Computed values

Task: estimate the r2SCAN result for Nb6 Sn1 Ta1 in Pm-3.
Answer: NN Nb–Nb separation 2.57 Å, NN Ta–Nb separation 2.94 Å and NN Nb–Sn separation 2.97 Å

Q: What does r2SCAN+rVV10 give for Sn2SeS3 in Pmn21?
A: The NN Sn–S separation is 2.57 Å and the NN Sn–Se separation is 2.68 Å.

Q: What does r2SCAN give for Ga1 Nb5 Rh6 in Immm?
A: The NN Rh–Ga separation is 2.59 Å, the NN Nb–Rh separation is 2.68 Å and the NN Nb–Nb separation is 2.72 Å.

Q: What does r2SCAN give for Co3 Fe1 in Pmma?
A: The NN Co–Co separation is 2.42 Å and the NN Fe–Co separation is 2.42 Å.

Task: estimate the r2SCAN result for Ni5 Rh6 V1 in Immm.
Answer: NN Ni–Rh separation 2.57 Å and NN V–Rh separation 2.57 Å

Task: estimate the r2SCAN result for C2 Ga1 Hf4 Si1 in P-6m2.
Answer: NN Hf–C separation 2.26 Å, NN Hf–Si separation 2.81 Å and NN Hf–Ga separation 2.92 Å

Task: estimate the r2SCAN result for Na15 Pb4 in I-43d.
Answer: NN Na–Pb separation 3.23 Å and NN Na–Na separation 3.33 Å

Task: estimate the r2SCAN+rVV10 result for Ag1 Au2 Cs6 I3 in C2/m.
Answer: NN Cs–Au separation 3.63 Å, NN Cs–Ag separation 3.70 Å and NN Cs–I separation 3.77 Å